| Crystal | Symmetry | System | Method | Remark | Result |
|---|---|---|---|---|---|
| ordered RhSn<sub>0.5</sub>Si<sub>0.5</sub> | P2<sub>1</sub>/c, no. 14 | - | r²SCAN | - | color coordinate L* 74; redness (a*) -1; CIE b* 1; CIELAB chroma C* 1 |
| C<sub>13</sub>H<sub>15</sub>CuN<sub>3</sub>O<sub>6</sub>S | P-1, no. 2 | - | r2SCAN+rVV10 | - | magnetization M 0.03 μ_B/atom |
| Zn<sub>0.42</sub>Ge<sub>0.3</sub>Si<sub>0.2</sub>In<sub>0.08</sub>O<sub>1.54</sub> glass | - | - | r2SCAN+rVV10 | a learned potential made the glass | harmonic c<sub>V</sub> at 100 K 0.226 J/(g K); harmonic c<sub>V</sub> at 150 K 0.326 J/(g K); harmonic c<sub>V</sub> at 200 K 0.403 J/(g K); harmonic c<sub>V</sub> at 250 K 0.464 J/(g K); harmonic c<sub>V</sub> at room temperature 0.511 J/(g K); harmonic c<sub>V</sub> at 400 K 0.576 J/(g K) |
| Nb<sub>6</sub>Ta<sub>2</sub>Ti | C2/m, no. 12 | - | r²SCAN | - | shortest interatomic distance d<sub>min</sub> 2.791 Å |
| Si<sub>0.3333</sub>O<sub>0.6667</sub> glass | - | electrons trapped by the film itself, average over sites | r²SCAN | the same calculation in HSE06 failed its lab check; a learned potential made the glass | (0/-) CTL above the VBM 6.68 eV; (-/2-) CTL above the VBM 5.88 eV; (0/2-) CTL above the VBM 6.28 eV |
| OsLiF<sub>6</sub> | P312, no. 149 | - | GAM | - | lowest optical-branch frequency at the BZ center (negative for an imaginary mode) 108.3 cm-1 |
| In<sub>3</sub>Zn<sub>2</sub>CdLi<sub>3</sub>As<sub>3</sub>P<sub>3</sub> | Pmm2, no. 25 | carriers: both | HSE | - | effective mass m* of electrons along the axis of smallest mass from the HSE06 hybrid functional 0.08 mₑ; HSE06 conduction-band effective mass in the heavy-mass direction 0.10 mₑ; electron density-of-states effective mass (HSE06) 0.08 mₑ; assured electron density-of-states effective mass (HSE06) 0.08 mₑ; electron Fermi-surface complexity factor calculated with the HSE06 hybrid functional 0.9; assured N<sub>v</sub>*K* for electrons (HSE06) 0.9 |
| Co<sub>21</sub>V<sub>2</sub>B<sub>6</sub> | Fm-3m, no. 225 | - | r²SCAN | without LO-TO splitting | highest phonon wavenumber at q = 0 (without LO–TO splitting) 593 cm-1 |
| Ni3Ag2IrCu9 | Cm | - | r²SCAN | doubtful | formation energy per atom 0.18 eV/atom |
| Au<sub>3</sub>Ba<sub>8</sub> | R-3, no. 148 | - | r²SCAN | - | g(E<sub>F</sub>) 1.04 per eV per atom |
| ordered Hg<sub>0.5</sub>Zn<sub>0.5</sub>Te | P-4m2, no. 115 | H<sub>i</sub> defect, optimal growth conditions for forming the defect | r2SCAN+rVV10 with HSE06 band edges | further charges may be stable | formation energy at the VBM for charge state +1 1.18 eV; formation energy at the VBM for charge state -1 2.92 eV |
| Ir<sub>9</sub>HfSc<sub>2</sub> | P4/mmm, no. 123 | - | r²SCAN | - | η<sub>Q</sub>(Hf) 0.00 |
| Y4Ti3O12 | P-1 | electrons | HSE06 + SOC | The electrons are so heavy that they may hop rather than move in bands, which the calculation assumes | absolute Seebeck coefficient S(T = 600 K) at doping level N = 1e+18 cm⁻³ -754 uV/K; absolute Seebeck coefficient S(T = 600 K) at doping level N = 1e+19 cm⁻³ -556 uV/K; absolute Seebeck coefficient S(T = 600 K) at doping level N = 1e+20 cm⁻³ -357 uV/K; absolute Seebeck coefficient S(T = 600 K) at doping level N = 1e+21 cm⁻³ -155 uV/K |
| ordered Sn<sub>0.5</sub>Ge<sub>0.5</sub>Te | Pm, no. 6 | - | r2SCAN+rVV10 | - | formation energy per atom -0.14 eV/atom |
| Al<sub>2</sub>CuAgSe<sub>4</sub> | I-42m, no. 121 | N<sub>Se</sub> defect, optimal growth conditions for forming the defect | r2SCAN with HSE06 band edges | further charges may be stable | formation energy at the VBM for charge state 0 2.27 eV; formation energy at the VBM for charge state -1 2.76 eV |
| Na2PtSe2 | Cmc21 | Br on Se's site, site 4a at 0 0.22 0.5, in the growth that favours it most | r2SCAN with HSE06 band edges | - | formation energy at the VBM for charge state +1 0.90 eV; formation energy at the VBM for charge state 0 1.92 eV; formation energy at the VBM for charge state -1 3.67 eV |
| BBi | C2/m | - | r2SCAN+rVV10 | - | calculated band gap E<sub>g</sub> 0.00 eV |
| MAX-phase Ti<sub>2</sub>AlN (0001) on a cubic CsAu (110) substrate | - | - | r2SCAN+rVV10 | - | minimum atom–atom distance between film and substrate 2.62 Å; interfacial dipole 2.73 eV |
| tetragonal HfO<sub>2</sub> (001)/tetragonal BiOI (001) | - | - | r2SCAN+rVV10 with HSE06 band edges | - | valence band discontinuity ΔE<sub>v</sub> (positive if higher in HfO<sub>2</sub>) -2.03 eV |
| NbTmBa<sub>2</sub>O<sub>6</sub> | Fm-3m, no. 225 | V<sub>O</sub> defect | HSE | further charges may be stable; 4f levels left out | (2+/+) CTL above the VBM 3.40 eV; (2+/+) CTL below the CBM 1.10 eV; (+/0) CTL above the VBM 4.13 eV; (+/0) CTL below the CBM 0.37 eV |
| yttrium digermanate | P-1, no. 2 | - | r2SCAN + SOC | - | hole-band spin splitting 0.00 meV; valence-band linear Rashba/Dresselhaus spin-splitting coefficient 0.00 eV Å; energy separation of the spin-split conduction bands 0.00 meV; SOC-induced spin-splitting parameter α (conduction band) 0.00 eV Å |
| MoZr<sub>2</sub>GaN<sub>5</sub> | Pm, no. 6 | - | r²SCAN | - | formation energy per atom -1.09 eV/atom |
| CaPdTe | P63/mmc | holes | r2SCAN + SOC | The undoped crystal's own electrons and holes change the coefficient by 10 μV/K or more up to 10¹⁸ per cm³ at 300 K, up to 10¹⁹ at 600 K and up to 10²⁰ at 900 K, and the second set's often at heavier doping and lower temperature too. Those values hang on the gap, and on giving electrons and holes the same relaxation time. r2SCAN usually makes a gap too narrow. HSE06 gives these bands a gap of 0.14 eV | absolute Seebeck coefficient S(T = 300 K) at doping level N = 1e+18 cm⁻³ 61 uV/K; absolute Seebeck coefficient S(T = 300 K) at doping level N = 1e+19 cm⁻³ 144 uV/K; absolute Seebeck coefficient S(T = 300 K) at doping level N = 1e+20 cm⁻³ 51 uV/K |
| ScInW2N6 | Pm | -1% biaxial strain in the (100) plane | r²SCAN | - | lowest optical-branch frequency at the BZ center (negative for an imaginary mode) 57.85 cm-1 |
| 15R-SiC | R3m | P on Si's site, site 3a at 0 0 0.27, in the growth that favours it most | r2SCAN with HSE06 band edges | - | formation energy (E<sub>F</sub> = E<sub>g</sub>/2) 0.01 eV |
| TiCr2 | Fd-3m | Si substituting for Cr, 1 in 16 | DFT-LDA | - | density of states N(E) averaged over approximately E<sub>F</sub> ± 0.4 eV 0.845 states/eV per atom |
| Hf<sub>0.6</sub>Al<sub>0.16</sub>Zr<sub>0.16</sub>Si<sub>0.08</sub>O<sub>1.92</sub> glass | - | - | r2SCAN+rVV10 | a learned potential made the glass | dielectric constant (electronic part) 4.08; static relative permittivity 17.8 |
| PuPb<sub>2</sub>SrO<sub>6</sub> | C2/m, no. 12 | - | r2SCAN+U | - | V<sub>zz</sub> at the Sr nucleus -10.0 ×10²¹ V/m²; η<sub>Q</sub>(Sr) 0.49; unsigned quadrupole coupling constant (QCC) of Sr 73.9 MHz; highest Sr NQR frequency 12.1 MHz; V<sub>zz</sub> at the Pb nucleus -15.2 ×10²¹ V/m²; η<sub>Q</sub>(Pb) 0.89 |
| Ga<sub>5</sub>IrSc | P4/mmm, no. 123 | - | GGA-PBEsol | - | lowest optical-branch frequency at the BZ center (negative for an imaginary mode) 87.08 cm-1 |
| MgPdCuAu | Pmmm | - | r²SCAN | - | mean interband ε″ (800–2500 nm) 37 |
| In<sub>2</sub>O<sub>5</sub>P | P-1, no. 2 | S<sub>O</sub> defect, most favourable growth environment for this defect, position 2i, (x, y, z) = (0.26, 0.99, 0.04) | r2SCAN with HSE06 band edges | - | formation energy (E<sub>F</sub> = E<sub>g</sub>/2) 1.34 eV |
| β-CuNa<sub>2</sub>P<sub>2</sub>O<sub>7</sub> | - | - | r²SCAN | - | √⟨u²⟩ per Cartesian component for Na at 298 K 0.116 Å; √⟨u²⟩ per Cartesian component for Cu at 298 K 0.101 Å; √⟨u²⟩ per Cartesian component for P at 298 K 0.085 Å; √⟨u²⟩ per Cartesian component for O at 298 K 0.113 Å |